With r2SCAN+rVV10, for the best-conducting or the mean polarisation, we obtain for tetragonal Bi3 Sb3 Sr2 (No. 99) an E_pl of the lowest plasmon mode (best-conducting or average polarization) of 14.32 eV.